{"compound": "tetragonal CdCs3Br5", "space_group": "#140", "method": "r2SCAN and r2SCAN+rVV10", "highest longitudinal-optic (LO) polar mode frequency [cm^-1]": 206}
{"compound": "orthorhombic In4Pd2Lu5", "space_group": "#55", "method": "r2SCAN", "In 5s orbital occupancy per atom": 1.1, "EF-referenced center of mass of the occupied In 5s partial DOS [eV]": -5.97, "In 5p orbital occupancy per atom": 2.3, "EF-referenced center of mass of the occupied In 5p partial DOS [eV]": -2.50}
{"compound": "YSe (100)/Fe2B (101) stack, fit 2", "method": "r2SCAN+rVV10", "interfacial work of separation [J/m²]": 2.02, "shortest nearest-neighbour distance across the interface [angstrom]": 2.53, "contact potential difference V_CPD [eV]": -1.52}
{"compound": "monoclinic Ga3AsS3", "space_group": "#8", "system": "electrons", "method": "r2SCAN with spin–orbit coupling", "absolute Seebeck coefficient S(T = 600 K) at doping level N = 1e+18 cm⁻³ [μV K⁻¹]": -419, "absolute Seebeck coefficient S(T = 600 K) at doping level N = 1e+19 cm⁻³ [μV K⁻¹]": -238, "absolute Seebeck coefficient S(T = 600 K) at doping level N = 1e+20 cm⁻³ [μV K⁻¹]": -116}
{"compound": "cubic Ta3SiN4", "space_group": "#221", "method": "r2SCAN", "D(EF) [per eV per atom]": 0.37}
{"compound": "monoclinic SnBa2As2", "space_group": "#14", "system": "119Sn Mössbauer spectrum", "method": "r2SCAN+rVV10", "isomeric shift of Sn referred to CaSnO3 or SnO2 [mm/s]": 2.17, "Sn quadrupole splitting [mm/s]": -1.74, "electric field gradient (EFG) Vzz at tin nuclei [×10²¹ V/m²]": 19.8, "ηQ(Sn)": 0.59}
{"compound": "trigonal Fe5Ge", "space_group": "#164", "system": "(10-10) surface, top layer 2 Fe, then FeGe", "method": "r2SCAN", "electron work function [eV]": 4.08}
{"compound": "La4Pt2In5", "space_group": "P2/m", "method": "r2SCAN", "reflectivity at 450 nm [%]": 47, "reflectivity at 550 nm [%]": 51, "reflectivity at 633 nm [%]": 57, "reflectivity at 650 nm [%]": 59}
{"compound": "tetragonal InCaSr2O", "space_group": "#123", "method": "r2SCAN+rVV10", "4d-projected local density of states at the Fermi level per eV per strontium atom": 0.35, "3d-projected local density of states at the Fermi level per eV per calcium atom": 0.24, "5s-projected local density of states at the Fermi level per eV per indium atom": 0.011, "5p-projected local density of states at the Fermi level per eV per indium atom": 0.99, "2p-projected local density of states at the Fermi level per eV per oxygen atom": 0.009}
{"compound": "monoclinic Sn3ZrSe8", "space_group": "#10", "system": "sheet, 1 layer", "method": "r2SCAN+D3(BJ)", "cleavage energy [J/m²]": 0.30}
{"compound": "LiNiH3", "space_group": "Pm-3m", "method": "PBEsol", "VRH Poisson's ratio": 0.244, "longitudinal wave speed cL in a polycrystal [km/s]": 7.240, "transverse acoustic velocity vT in polycrystalline form [km/s]": 4.211, "Debye temperature (elastic) [K]": 741.0}
{"compound": "rhombohedral Pb2FeLiO6", "space_group": "#146", "system": "neutral V_O defect (next to 1 Fe), 40-atom cell, from the pure elements", "method": "MS0", "remark": "doubtful: it includes the strain energy of another functional's geometry", "formation enthalpy [eV]": 2.73}